Calculated properties

* TiO in Cm, No. 8: r²SCAN+U states at the Fermi level 0.11 per eV per atom
* Cu₂Ag₃Zn₄ in C2/m, No. 12: r2SCAN states at the Fermi level 0.23 per eV per atom
* Mn₂Rh₉Ir in P4/mmm, No. 123: r2SCAN states at the Fermi level 1.00 per eV per atom
* MgNbPd₆ in P4/mmm, No. 123: r2SCAN states at the Fermi level 0.36 per eV per atom
* AgAu₅Ga₂ in Immm, No. 71: r2SCAN states at the Fermi level 0.31 per eV per atom
* LiScTl₂ in P4/mmm, No. 123: r2SCAN states at the Fermi level 0.45 per eV per atom
* Ni₂IrSn in P4/mmm, No. 123: r2SCAN states at the Fermi level 0.57 per eV per atom
* Sc₆Sn₂Sb in P-62m, No. 189: r2SCAN states at the Fermi level 0.78 per eV per atom
* V₄CH₃ in R-3m, No. 166: r2SCAN states at the Fermi level 0.57 per eV per atom
* Ba₃Rh₄Ge₁₆ in I4/mmm, No. 139: r2SCAN states at the Fermi level 0.46 per eV per atom
* LiCu₅F₁₂ in Cmmm, No. 65: r2SCAN states at the Fermi level 0.29 per eV per atom
* YPdSn₂ in P4/nmm, No. 129: r2SCAN states at the Fermi level 0.29 per eV per atom